Computed values

* G-La2Si2O7 (P21/c), interstitial N: DFT (r2SCAN) (remark: with one O atom pushed out of its site) volume that one added N atom takes up 1.0 Å³